Crystal  Symmetry  Case  Method  Remark  Result  measured
U₂PdGa₃  P6₃/mmc  (101̄1) surface  r2SCAN  -  specific surface energy 1.40 J/m^2  -
U₂ReAl₃  P6₃/mmc  -  r2SCAN  doubtful  volume 18.7 Å3/atom  -
vanadia  C2/m  free-standing 2D crystal, 2 layers thick  HSE06+D3  -  CBM depth below vacuum 6.27 eV  V2O5 (Pmmn): surface electron affinity 6.46 eV
Ba₃Mg₄Ga₄  Immm  -  r2SCAN  -  calculated electronic band gap 0.00 eV  -
Cs₂RbLaBr₆  P2₁/c  -  r2SCAN+rVV10 shifted to the HSE06 gap  -  long-wavelength refractive index 1.67; electronic contribution to the dielectric constant 2.78; n at 589 nm 1.69; birefringence in the long-wavelength limit 0.009; birefringence at a wavelength of 589 nm 0.010; Abbe number 37  -
NbCrB₂  Amm2  -  r2SCAN  -  n(Nb 4d) per atom summed over filled states 4.1; centre of gravity of the occupied Nb 4d states with respect to the Fermi energy -3.62 eV; n(Cr 3d) per atom summed over filled states 5.1; centre of gravity of the occupied Cr 3d states with respect to the Fermi energy -2.53 eV; n(B 2p) per atom summed over filled states 2.5; centre of gravity of the occupied B 2p states with respect to the Fermi energy -4.91 eV  -
YCuMgTe3  P21/m  -  HSE06 + SOC  -  Seebeck coefficient S of the undoped material in its most conductive direction at 600 K 266 μV K⁻¹; Seebeck coefficient S of the undoped material in its most conductive direction at 900 K 162 μV K⁻¹; thermoelectric power of the undoped crystal along its second-best conducting axis at 600 K -659 μV K⁻¹; thermoelectric power of the undoped crystal along its second-best conducting axis at 900 K -487 μV K⁻¹; S (undoped, third-best conducting axis, 600 K) 248 μV K⁻¹; S (undoped, third-best conducting axis, 900 K) 143 μV K⁻¹  -
tetragonal silver tantalate  -  -  r2SCAN  -  dE_g/dP -24.1 meV/GPa; calculated V(dE_g/dV) 4.54 eV; calculated V(∂Eg^dir/∂V) 4.54 eV; B 189 GPa  -
copper chromium thiophosphate  P2₁/c  -  r2SCAN+rVV10  -  Vzz at the Cu nucleus 6.16 ×10²¹ V/m²; electric field gradient asymmetry η at the copper nucleus 0.05; Cu quadrupolar coupling magnitude 32.8 MHz; Cu NQR frequency ν_NQR (highest line) 16.4 MHz; Vzz at the Cr nucleus -1.02 ×10²¹ V/m²; electric field gradient asymmetry η at the chromium nucleus 0.92  -
amorphous Si16Se84  -  -  r2SCAN with HSE06's shift  a learned potential made the glass; this method failed a lab check: Tauc gap, between like materials  calculated optical band gap (Tauc) 1.65 eV  -
Zr₂Ni  Pnma  -  r2SCAN  -  plasma frequency 2.41 eV; root-mean-square Fermi velocity 2.43 ×10⁵ m/s; ρ0 × λ 22.8 ×10⁻¹⁶ Ω m²; minimum unscreened plasma frequency 2.25 eV; highest plasma frequency ωp in any direction 2.64 eV; ρλ product along the best axis 17.9 ×10⁻¹⁶ Ω m²  -
ErPdIn  P-62m  -  r2SCAN  metallic, and in good metals electrons carry most of the heat  electronic heat conductivity λe at 300 K by the Wiedemann–Franz–Lorenz law 15 W m⁻¹ K⁻¹; B/G 3.09; longitudinal sound velocity 3.75 km/s; S-wave velocity VS 1.78 km/s; Debye sound velocity vD 2.00 km/s; Debye temperature θD 216 K; lower limit of lattice thermal conductivity 0.53 W m⁻¹ K⁻¹  -
Pb₂Te₃  C2/c  (111) surface  r2SCAN+rVV10  -  specific surface energy 0.38 J/m^2  -
LaRhCuGa₂  I4̄m2  -  r2SCAN  -  real permittivity ε′ at 633 nm -5.0; optical dielectric constant (imaginary part, 633 nm) 12  -
Bi₂In₄S₉  P3̄c1  Sᵢ center  r2SCAN with HSE06 band edges  further charges may be stable  (4+/2+) CTL above the VBM 0.18 eV; (4+/2+) CTL below the CBM 1.77 eV; (2+/0) CTL above the VBM 0.65 eV; (2+/0) CTL below the CBM 1.30 eV; (0/2-) CTL above the VBM 1.67 eV; (0/2-) CTL below the CBM 0.28 eV  -
nickel phosphorus triselenide  C2/m  -  optB86b-vdW  not the ground state  electronic DOS in a window of about ±0.2 eV centered on the Fermi energy 0.637 states/eV per atom; spin polarization near EF 3.37 %; largest atomic spin magnetic moment 0.892 Bohr magnetons  -